Calculated properties

At the DFT (LDA) level, Sn3S2BrCl [Cm] (remark: doubtful: it relaxed to a cell whose proportions differ from the given one's by over 8%) shows a cell volume of 381.7 Å³ and a number of atoms in the cell of 14.
According to WC, cubic spinel cadmium indate has a conventional cell volume of 776.0 Å³ and a number of atoms in the cell of 56.
According to DFT (r2SCAN), Nb13Ba4CsO22 [I4mm] has a unit cell volume (Z = 2) of 1113 Å³.
According to GFN1-xTB (tight binding), Sn7Ge3Si2 [P3m1] has a unit-cell volume of 349.8 Å³ and a number of formula units Z of 1.
At the DFT (r2SCAN) level, AuPd4LaSi [P4/mmm] shows a volume of the conventional unit cell of 124.4 Å³ and a number of atoms in the cell of 7.
According to r2SCAN+rVV10, LiOH·H2O [Ama2] has a volume of the unit cell of 177.8 Å³, a number of atoms in the cell of 24 and a volume per atom of 7.410 Å³.
According to SevenNet-0 (machine-learned potential), Ni5RhFe2 [Pmmm] has a volume of the conventional unit cell (Z = 1) of 92.09 Å³.
At the MS-B86bl level, Bf-titanium monoboride shows a unit cell volume (8 atoms) of 85.39 Å³ and a volume per atom of 10.67 Å³.
According to rVV10, manganese disulfide (MnS2) [R-3m] has a volume of the unit cell (hexagonal axes, Z = 3) of 168.2 Å³ and a volume per atom of 18.69 Å³.
According to EAM (force field), Au7Ni [I4/mmm] (remark: doubtful) has a conventional cell volume (16 atoms) of 261.1 Å³ and a volume per atom of 16.32 Å³.
According to DFT (r2SCAN), CoMn3Si4 [R3] has a volume of the unit cell (hexagonal axes) of 275.8 Å³, a number of formula units Z of 3 and a volume per atom of 11.49 Å³.
According to r2SCAN+rVV10, NbY2O4N [Pnma] has a unit-cell volume (Z = 4) of 442.6 Å³.